DFT results

Calculations on neutral antisite cobalt on the hafnium sublattice (Co_Hf) in cubic Ni₄CoHf in F4̄3m (24-atom cell) with r2SCAN yield a density of states within about 0.4 eV of the Fermi level of 0.905 states/eV per atom, a spin polarisation near the Fermi level of -51.56 %, a net spin moment of the cell of 14.97 μB and a largest spin moment on one atom of 2.143 μB.
Calculations on a zinc divacancy (Vac_Zn–Vac_Zn) in cubic ZnTe in F4̄3m with HSE06 (remark: the host may rearrange around v_Zn–v_Zn(0); v_Zn–v_Zn can rearrange into a lower defect) yield a metastable transition level above valence band (0/-1) of 0.68 eV and a metastable transition level below conduction band (0/-1) of 1.56 eV.